Computed values

compound & symmetry & functional & result \\
\hline
C$_{12}$H$_{12}$N$_4$O$_7$ & P2$_1$ & r2SCAN+rVV10 & splitting of the top two valence bands 0.00 eV \\
Tl$_3$ScPu$_2$Te$_6$ & C2/m & HSE & calculated energy gap 1.16 eV \\